When a dilute solid solution of strontium in monoclinic Hf5TaC6 (C2/m, #12) is calculated with r2SCAN (remark: it replaces Hf; with a chemical potential of -2.21 eV for the replaced atom), the heat of solution from its element is 3.72 eV.
When a dilute solid solution of strontium in tetragonal TiSb2 (I4/mcm, #140) is calculated with r2SCAN (remark: it replaces Ti; with a chemical potential of -1.25 eV for the replaced atom), the heat of solution from its element is 0.16 eV.
We ran r2SCAN on a dilute solid solution of copper in Ni2In-type Zr2Al (remark: it replaces Al; with a chemical potential of -1.16 eV for the replaced atom) and found that its heat of solution from its element is 0.14 eV.
We ran r2SCAN on a dilute solid solution of zinc in orthorhombic Mn3B4 (Immm, #71) (remark: it replaces Mn; with a chemical potential of -0.86 eV for the replaced atom) and found that its heat of solution from its element is 1.50 eV.
When a dilute solid solution of arsenic in CrB-type YGe (Cmcm, #63) is calculated with r2SCAN (remark: it replaces Ge; with a chemical potential of -0.73 eV for the replaced atom), the heat of solution from its element is -1.34 eV.
We ran r2SCAN on a dilute solid solution of molybdenum in cubic YCu6O8 (Fm-3m, #225) (remark: it replaces Y; with a chemical potential of -8.09 eV for the replaced atom) and found that its heat of solution from its element is -4.26 eV.
When a dilute solid solution of copper in B33 TiNi (Cmcm, #63) is calculated with r2SCAN (remark: it replaces Ni; with a chemical potential of -0.76 eV for the replaced atom), the heat of solution from its element is 0.00 eV.
We ran r2SCAN on a dilute solid solution of cobalt in tetragonal Ba2Mn3Sb2O2 (I4/mmm, #139) (remark: it replaces Mn; with a chemical potential of -0.07 eV for the replaced atom) and found that its heat of solution from its element is 0.73 eV.
When a dilute P solute in VGe2 (P6222) is calculated with r2SCAN (remark: it replaces Ge; with a chemical potential of 0.0 eV for the replaced atom), the heat of solution from its element is -0.37 eV.
When a dilute solid solution of cobalt in trigonal Cr2N (P-31m, #162) is calculated with r2SCAN (remark: it replaces Cr; with a chemical potential of 0.0 eV for the replaced atom), the heat of solution from its element is 0.84 eV.
When a dilute B solute on Si's site in Pt2Si (I4/mmm) is calculated with r2SCAN (remark: with a chemical potential of -1.88 eV for the replaced atom), the heat of solution from its element is 0.01 eV.
When a dilute solid solution of niobium in tetragonal CaLa2Mg3 (P4/mmm, #123) is calculated with r2SCAN (remark: it replaces Mg; with a chemical potential of -0.23 eV for the replaced atom), the heat of solution from its element is 1.18 eV.
We ran r2SCAN on a dilute solid solution of lanthanum in hexagonal BaAu2 (P6/mmm, #191) (remark: it replaces Ba; with a chemical potential of -2.14 eV for the replaced atom) and found that its heat of solution from its element is -1.94 eV.
When a dilute solid solution of scandium in tetragonal BaAg2Sn2 (I4/mmm, #139) is calculated with r2SCAN (remark: it replaces Ag; with a chemical potential of -0.04 eV for the replaced atom), the heat of solution from its element is -0.54 eV.
When a dilute solid solution of aluminum in cubic La6Pd13Zn4 (Im-3m, #229) is calculated with r2SCAN (remark: it replaces Zn; with a chemical potential of -0.63 eV for the replaced atom), the heat of solution from its element is -1.11 eV.
When a dilute solid solution of silicon in orthorhombic NbRuP (Pnma, #62) is calculated with r2SCAN (remark: it replaces P; with a chemical potential of -2.17 eV for the replaced atom), the heat of solution from its element is -1.77 eV.